Calculated properties

When a Co dopant on a Ti site in titanium orthosilicate (TiSiO4) (F-43m) (in the growth that favours it most) is calculated with r2SCAN with HSE06 band edges, the defect formation energy ΔHD,q (q = +1, EF = EV) is 2.23 eV, the defect formation energy ΔHD,q (q = 0, EF = EV) is 1.75 eV, the defect formation energy ΔHD,q (q = -1, EF = EV) is 4.76 eV and the defect formation energy ΔHD,q (q = -2, EF = EV) is 9.89 eV. We ran HSE on KPbBiSe3 (P21/m) and found that its computed electronic band gap is 1.46 eV. As measured, KPbBiSe3 (cubic, Fm-3m) has a band gap of 0.58 eV. When C14H16O5 (P-1) is calculated with r2SCAN+rVV10, the formation energy relative to the convex hull is 194 meV/atom, the cohesive energy is 4.88 eV per atom and the crystallographic density Dx is 1.46 g cm⁻³. We ran r²SCAN on SrMgSn(PO4)2 (P-1) and found that its C24 is -1.9 GPa, its C25 is -4.2 GPa, its C26 is -5.6 GPa, its C34 is 4.5 GPa, its C35 is -16.0 GPa and its C36 is -11.7 GPa.